Simulation summary

We ran DFT-LDA on silver (Ag) and found that its volume of the unit cell (4 atoms) is 64.11 Å³.

When Co<sub>2</sub>TlS<sub>2</sub> (space group I4/mmm) is calculated with DFT-LDA, the cell volume is 165.1 Å³ and the number of atoms in the cell is 10.

We ran r2SCAN+rVV10 on InGeAsO<sub>6</sub> (space group P312) and found that its conventional cell volume (Z = 1) is 93.69 Å³.

When InGa2BP4 (space group Amm2) is calculated with r2SCAN meta-GGA, the conventional cell volume is 309.2 Å³ and the number of atoms in the cell is 16.

When PtFe (space group R-3m) is calculated with OFR2, the unit cell volume (hexagonal axes, Z = 3) is 81.91 Å³.

We ran DFT-LDA on Heusler HfCu<sub>2</sub>Al and found that its conventional cell volume (Z = 4) is 224.0 Å³.

When Tm<sub>2</sub>SnS<sub>5</sub> (space group Imm2) is calculated with r2SCAN meta-GGA, the volume of the conventional unit cell (Z = 2) is 406.6 Å³.

When Sc<sub>4</sub>BiTeS<sub>2</sub> (space group Pmmm) is calculated with PET-OMat-S (machine-learned potential), the cell volume is 180.4 Å³ and the number of formula units Z is 1.

When Fe<sub>4</sub>O<sub>3</sub>(PO<sub>4</sub>)<sub>2</sub> (space group P-1) is calculated with r2SCAN+rVV10, the unit cell volume (Z = 1) is 177.3 Å³.

We ran r2SCAN meta-GGA on CaLa<sub>7</sub>Sc<sub>8</sub>O<sub>24</sub> (space group Pm) and found that its unit cell volume is 530.0 Å³ and its number of atoms in the cell is 40.

When YNaOS (space group P3m1) is calculated with DFT (PBEsol), the cell volume (4 atoms) is 99.50 Å³.

When RbTlCeF<sub>6</sub> (space group P4<sub>2</sub>nm) is calculated with r2SCAN meta-GGA, the unit cell volume (Z = 2) is 416.2 Å³.